DFT results

We ran derived from AMSET without the carriers' screening of phonons (r²SCAN's bands fitted to HSE06's, with spin-orbit coupling), and from the phonons' Boltzmann equation (r²SCAN+rVV10) on Ag₃AuGa₂In₂Te₈ (P4̄) and found that its maximum p-type thermoelectric figure of merit at 900 K (κ_L scaled from 300 K) is 3.50.